crystal & symmetry & method & result \\
\hline
α-gallium phosphate & P3121 & DFT-PBE & volume of the conventional unit cell 242.1 Å³; number of atoms in the cell 18; volume per atom 13.45 Å³ \\
MgAuSb & F-43m & PET-OMAD-S (machine-learned potential) & volume of the conventional unit cell (Z = 4) 268.7 Å³ \\